First-principles data

- copper scandium oxide CuScO₂ in C2/m: PBEsol unit cell volume 100.8 Å³, number of atoms in the cell 8, volume per atom 12.61 Å³